{"compound": "NaBS2", "space_group": "R-3c", "system": "S interstitial, in the growth regime where the defect forms most readily", "method": "r2SCAN with HSE06 band edges", "energy of formation for net charge +2 with the electron chemical potential at the VBM [eV]": -0.04, "energy of formation for net charge +1 with the electron chemical potential at the VBM [eV]": 0.30, "energy of formation for net charge 0 with the electron chemical potential at the VBM [eV]": 0.84, "energy of formation for net charge -2 with the electron chemical potential at the VBM [eV]": 4.80}
{"compound": "tetragonal ZrO2", "system": "Ti in an interstitial position, in the growth regime where the defect forms most readily", "method": "r2SCAN with HSE06 band edges", "remark": "further charges may be stable", "energy of formation for net charge +4 with the electron chemical potential at the VBM [eV]": -12.45, "energy of formation for net charge +3 with the electron chemical potential at the VBM [eV]": -8.96, "energy of formation for net charge +2 with the electron chemical potential at the VBM [eV]": -5.64}
{"compound": "GaScMgO4", "space_group": "Imma", "system": "Sc on the Ga site, in the growth regime where the defect forms most readily", "method": "r2SCAN with HSE06 band edges", "energy of formation for net charge 0 with the electron chemical potential at the VBM [eV]": 0.29}
{"compound": "ordered Mg0.125Cd0.875O", "space_group": "P3m1", "system": "Mg vacancy, in the growth regime where the defect forms most readily", "method": "r2SCAN with HSE06 band edges", "remark": "further charges may be stable", "energy of formation for net charge +4 with the electron chemical potential at the VBM [eV]": 3.39, "energy of formation for net charge +3 with the electron chemical potential at the VBM [eV]": 3.02, "energy of formation for net charge +2 with the electron chemical potential at the VBM [eV]": 3.08, "energy of formation for net charge +1 with the electron chemical potential at the VBM [eV]": 3.85, "energy of formation for net charge 0 with the electron chemical potential at the VBM [eV]": 4.61, "energy of formation for net charge -1 with the electron chemical potential at the VBM [eV]": 5.40}
{"compound": "Rh2ZnSe4", "space_group": "Fd-3m", "system": "substitutional Al on the Zn site, in the growth regime where the defect forms most readily", "method": "r2SCAN with HSE06 band edges", "energy of formation for net charge +1 with the electron chemical potential at the VBM [eV]": -0.23, "energy of formation for net charge 0 with the electron chemical potential at the VBM [eV]": 0.88, "energy of formation for net charge -1 with the electron chemical potential at the VBM [eV]": 2.33}
{"compound": "chalcopyrite ZnSiAs2", "system": "substitutional Li on the Zn site, in the growth regime where the defect forms most readily", "method": "r2SCAN with HSE06 band edges", "energy of formation for net charge 0 with the electron chemical potential at the VBM [eV]": 0.90, "energy of formation for net charge -1 with the electron chemical potential at the VBM [eV]": 0.93}
{"compound": "As2Se3", "space_group": "C2/m", "system": "H in an interstitial position, in the growth regime where the defect forms most readily", "method": "r2SCAN+rVV10 with HSE06 band edges", "energy of formation for net charge +1 with the electron chemical potential at the VBM [eV]": 0.83, "energy of formation for net charge -1 with the electron chemical potential at the VBM [eV]": 2.24}
{"compound": "4H-SiC", "system": "substitutional Ca on the C site, Wyckoff position 2b at (1/3, 2/3, 0.44), growth conditions that minimize the defect formation energy", "method": "r2SCAN with HSE06 band edges", "energy of formation for net charge +4 with the electron chemical potential at the VBM [eV]": 6.14, "energy of formation for net charge +3 with the electron chemical potential at the VBM [eV]": 6.54, "energy of formation for net charge +2 with the electron chemical potential at the VBM [eV]": 7.61, "energy of formation for net charge 0 with the electron chemical potential at the VBM [eV]": 11.46, "energy of formation for net charge -1 with the electron chemical potential at the VBM [eV]": 14.21, "energy of formation for net charge -2 with the electron chemical potential at the VBM [eV]": 17.04}